Calculated properties

Compound & Space group & Functional & ΔE$_{f}$ [eV per atom] \\
\hline
Ti4Nb3Ga & R-3m & DFT-PBE & -0.1 \\
trigonal KPt$_{2}$ScS$_{6}$ & P$\bar{3}$1m & r2SCAN+rVV10 & -1.0 \\